Calculated properties

r²SCAN run on Zr6Sb2N [C2/m] finished: distance to the convex hull = 43 meV atom⁻¹, cohesive energy of the solid = 5.80 eV per atom, DOS at E_F = 0.53 per eV per atom, γ_bare = 11.34 mJ/(mol K²), calculated density = 7.29 g cm⁻³, formation energy with SOC = -0.914 eV per atom
r²SCAN run on tetragonal Nb2Sr2O5N [P4/mmm] finished: distance to the convex hull = 13 meV atom⁻¹, cohesive energy of the solid = 6.39 eV per atom, DOS at E_F = 0.19 per eV per atom, γ_bare = 4.6 mJ/(mol K²), calculated density = 5.74 g cm⁻³
PBEsol+DMFT run on tetragonal NbTa2Ge2 [P4/mbm] finished: electronic specific heat coefficient = 7.805 mJ/(mol K²)
r²SCAN run on cubic Zn2Ni6Ca3 [Im-3m] finished: distance to the convex hull = 30 meV atom⁻¹, cohesive energy of the solid = 3.55 eV per atom, DOS at E_F = 0.72 per eV per atom, γ_bare = 18.7 mJ/(mol K²), calculated density = 5.79 g cm⁻³
PBEsol+DMFT run on orthorhombic Co2MgAs2 [Fmmm] finished: electronic specific heat coefficient = 17.680 mJ/(mol K²)
r²SCAN run on Y2Ni4RhSi3 [P-4m2] finished: distance to the convex hull = 100 meV atom⁻¹, cohesive energy of the solid = 5.37 eV per atom, DOS at E_F = 0.76 per eV per atom, γ_bare = 17.9 mJ/(mol K²), calculated density = 6.66 g cm⁻³
r²SCAN run on orthorhombic GaPt4Sc2Ge [Amm2] finished: distance to the convex hull = 5 meV atom⁻¹, cohesive energy of the solid = 5.77 eV per atom, DOS at E_F = 0.28 per eV per atom, γ_bare = 5.28 mJ/(mol K²), calculated density = 12.69 g cm⁻³, formation energy with SOC = -1.052 eV per atom
r²SCAN run on monoclinic CuNiCa2 [P21/m] finished: distance to the convex hull = 27 meV atom⁻¹, cohesive energy of the solid = 3.26 eV per atom, DOS at E_F = 0.42 per eV per atom, γ_bare = 3.96 mJ/(mol K²), calculated density = 3.74 g cm⁻³
r2SCAN+rVV10 run on tetragonal AgBaSe2 [P4/mmm] finished: distance to the convex hull = 74 meV atom⁻¹, cohesive energy of the solid = 3.90 eV per atom, DOS at E_F = 0.30 per eV per atom, γ_bare = 2.80 mJ/(mol K²), calculated density = 5.78 g cm⁻³
PBEsol+DMFT run on Hf4Co2CuRh [P4/mmm] finished: electronic specific heat coefficient = 26.824 mJ/(mol K²)
r²SCAN run on CaC2O2N2 [R3c] finished: C_V at 50 K = 16.1 J/(mol K), C_V at 100 K = 41.3 J/(mol K), C_V at 200 K = 73.5 J/(mol K), C_V at 298 K = 95.2 J/(mol K), C_V at 600 K = 135.8 J/(mol K), C_V at 1000 K = 156.8 J/(mol K)
r²SCAN run on monoclinic ZrPbSr2O6 [P21/c] finished: 50 K vibrational entropy = 18 J/(mol K), 100 K vibrational entropy = 68 J/(mol K), 200 K vibrational entropy = 166 J/(mol K), 298 K vibrational entropy = 243 J/(mol K), 600 K vibrational entropy = 400 J/(mol K), 1000 K vibrational entropy = 524 J/(mol K)